| Compound | Symmetry | Functional | Result |
|---|---|---|---|
| Ge3 Hg4 Si1 | Pmm2 | SOGGA | volume of the conventional unit cell 206.9 Å³; number of formula units Z 1 |
| La3Si2 | P4/mbm | SCAN | volume of the conventional unit cell 279.9 Å³; number of formula units Z 2; volume per atom 27.99 Å³ |